Calculated properties

formula & space group & theory & remark & result \\
\hline
MgAlON & Pca21 & DFT (r2SCAN) & - & BTE-calculated LTC along the a axis at 300 K using r2SCAN 72.36 W/(m·K); r2SCAN lattice thermal conductivity κ$_L$ in the b direction at 300 K from the phonon Boltzmann equation 57.76 W/(m·K); c-axis κ$_{lat}$ at 300 K from first-principles Boltzmann transport (r²SCAN) 77.03 W/(m·K); Λ$_{50}$ at 300 K (phonon BTE, r2SCAN) 127.2 nm; average lattice thermal conductivity κ$_L$ at 300 K without isotope scattering (Boltzmann transport equation, r2SCAN) 73.30 W/(m·K); relative weight of four-phonon processes in the scattering of heat-conducting phonons at 300 K (r2SCAN Boltzmann transport) 3.1 % \\
BaHgS$_2$ & Pmc2$_1$ & DFT (r2SCAN) & - & BTE-calculated LTC along the a axis at 300 K using r2SCAN 1.26 W/(m·K); r2SCAN lattice thermal conductivity κ$_L$ in the b direction at 300 K from the phonon Boltzmann equation 0.72 W/(m·K); c-axis κ$_{lat}$ at 300 K from first-principles Boltzmann transport (r²SCAN) 0.90 W/(m·K); Λ$_{50}$ at 300 K (phonon BTE, r2SCAN) 10.7 nm; average lattice thermal conductivity κ$_L$ at 300 K without isotope scattering (Boltzmann transport equation, r2SCAN) 0.97 W/(m·K); relative weight of four-phonon processes in the scattering of heat-conducting phonons at 300 K (r2SCAN Boltzmann transport) 13.0 % \\
O$_3$TiTl$_2$ & Pnma & DFT (r2SCAN) & - & BTE-calculated LTC along the a axis at 300 K using r2SCAN 0.82 W/(m·K); r2SCAN lattice thermal conductivity κ$_L$ in the b direction at 300 K from the phonon Boltzmann equation 1.49 W/(m·K); c-axis κ$_{lat}$ at 300 K from first-principles Boltzmann transport (r²SCAN) 0.82 W/(m·K); Λ$_{50}$ at 300 K (phonon BTE, r2SCAN) 4.9 nm; average lattice thermal conductivity κ$_L$ at 300 K without isotope scattering (Boltzmann transport equation, r2SCAN) 1.05 W/(m·K); relative weight of four-phonon processes in the scattering of heat-conducting phonons at 300 K (r2SCAN Boltzmann transport) 18.6 % \\
Ga$_2$SiTe & I$\bar{4}$2d & DFT (r2SCAN) & - & BTE-calculated LTC along the a axis at 300 K using r2SCAN 12.24 W/(m·K); r2SCAN lattice thermal conductivity κ$_L$ in the b direction at 300 K from the phonon Boltzmann equation 12.24 W/(m·K); c-axis κ$_{lat}$ at 300 K from first-principles Boltzmann transport (r²SCAN) 10.89 W/(m·K); Λ$_{50}$ at 300 K (phonon BTE, r2SCAN) 155.2 nm; average lattice thermal conductivity κ$_L$ at 300 K without isotope scattering (Boltzmann transport equation, r2SCAN) 12.17 W/(m·K); relative weight of four-phonon processes in the scattering of heat-conducting phonons at 300 K (r2SCAN Boltzmann transport) 9.5 % \\
Ga4GeSb2Te & I-42m & r2SCAN+rVV10 & - & BTE-calculated LTC along the a axis at 300 K using r2SCAN 14.04 W/(m·K); r2SCAN lattice thermal conductivity κ$_L$ in the b direction at 300 K from the phonon Boltzmann equation 14.04 W/(m·K); c-axis κ$_{lat}$ at 300 K from first-principles Boltzmann transport (r²SCAN) 12.35 W/(m·K); Λ$_{50}$ at 300 K (phonon BTE, r2SCAN) 127.2 nm; average lattice thermal conductivity κ$_L$ at 300 K without isotope scattering (Boltzmann transport equation, r2SCAN) 13.77 W/(m·K); relative weight of four-phonon processes in the scattering of heat-conducting phonons at 300 K (r2SCAN Boltzmann transport) 11.3 % \\
AgCd$_2$InSe$_4$ & I$\bar{4}$2m & r2SCAN+rVV10 & - & BTE-calculated LTC along the a axis at 300 K using r2SCAN 1.38 W/(m·K); r2SCAN lattice thermal conductivity κ$_L$ in the b direction at 300 K from the phonon Boltzmann equation 1.38 W/(m·K); c-axis κ$_{lat}$ at 300 K from first-principles Boltzmann transport (r²SCAN) 1.51 W/(m·K); Λ$_{50}$ at 300 K (phonon BTE, r2SCAN) 31.6 nm; average lattice thermal conductivity κ$_L$ at 300 K without isotope scattering (Boltzmann transport equation, r2SCAN) 1.43 W/(m·K); relative weight of four-phonon processes in the scattering of heat-conducting phonons at 300 K (r2SCAN Boltzmann transport) 39.0 % \\
Co$_2$Se$_4$Zn & C2/m & r2SCAN+rVV10 & without scattering by electrons & BTE-calculated LTC along the a axis at 300 K using r2SCAN 2.16 W/(m·K); r2SCAN lattice thermal conductivity κ$_L$ in the b direction at 300 K from the phonon Boltzmann equation 3.01 W/(m·K); c-axis κ$_{lat}$ at 300 K from first-principles Boltzmann transport (r²SCAN) 1.03 W/(m·K); average lattice thermal conductivity κ$_L$ at 300 K without isotope scattering (Boltzmann transport equation, r2SCAN) 2.08 W/(m·K); r2SCAN-BTE phonon thermal conductivity at 300 K, maximised over all directions 3.01 W/(m·K) \\